Formula, System, Functional, Lattice thermal conductivity in its best direction at 300 K by the Boltzmann equation in PBEsol [W/(m K)], Mean lattice thermal conductivity with one isotope of each element at 300 K by the Boltzmann equation in PBEsol [W/(m K)], Share of the heat-carrying phonons' scattering that is by four-phonon collisions at 300 K by the Boltzmann equation in PBEsol [%], Free path beyond which half of the heat is carried at 300 K by the Boltzmann equation in PBEsol [nm], Lattice thermal conductivity along a at 300 K by the Boltzmann equation in PBEsol [W/(m K)], Lattice thermal conductivity along b at 300 K by the Boltzmann equation in PBEsol [W/(m K)]
chalcopyrite AgAlTe2, temperature: 300, PBEsol, 2.18, 2.14, 25.6, 76.7, 2.18, 2.18